compound	symmetry	case	theory	mean electron effective mass [electron masses]	measured
BaAu$_{2}$GeSe$_{2}$S$_{2}$	C2, No. 5	-	r²SCAN+rVV10	0.35	-
Sr$_{3}$Sc$_{2}$O$_{6}$	I4/mmm, No. 139	-	EV93	1.46	-
GaSF	P3m1, No. 156	-	r²SCAN+rVV10	0.29	-
Cs2Cu2USe4	C2/m, No. 12	-	r²SCAN+rVV10	9.80	-
Rb2HOCl	P21/m	-	r²SCAN+D3(BJ)-ATM	0.43	-
Ge$_{3}$TeSe$_{2}$	P3m1, No. 156	-	r²SCAN+rVV10	0.21	-
C$_{2}$H$_{8}$Br$_{3}$CuNO	P$\bar{1}$, No. 2	-	r²SCAN+rVV10	39.00	-
Rb$_{4}$MgAs$_{2}$	R$\bar{3}$m, No. 166	-	r²SCAN+rVV10	0.24	-
B2S2O9	C2	at 6 GPa	HSE06+D3	0.61	-
Ca$_{3}$Hf$_{2}$S$_{7}$	I4/mmm, No. 139	-	r2SCAN	0.27	-
Na$_{2}$SrS$_{2}$	P$\bar{3}$m1, No. 164	-	PBEsol	0.27	-
C$_{24}$H$_{22}$Cl$_{6}$N$_{6}$O$_{4}$Zn	C2, No. 5	-	r²SCAN+rVV10	20.00	-
rock-salt SrO	-	external pressure of 16 GPa	r2SCAN	0.48	SrO (Fm-3m) at ambient pressure: electron mass = 0.77 m_e (polaron, Hall mobility)
C14H10O6S	P21/m	-	r²SCAN+rVV10	1.20	-
CaBe5As4	P-3m1	-	LAK	0.43	-
chalcopyrite ZnSnSb$_{2}$	-	-	r²SCAN+rVV10	0.03	ZnSnSb2 (phase not stated): electron mass = 0.025 m_e (300 K, same value at 77 K)